DFT results

Formula & Symmetry & Case & Theory & Surface ionization energy [eV] \\
\hline
KGaBr4 & R3c & (11-20) surface, ending in half a plane of Br over half a plane of Br and K, from the bulk band edges & HSE & 7.88 \\
RbMnF4·H2O(11-1) slab & C2/c & top layer H, then Rb, from the bulk band edges & HSE & 6.55 \\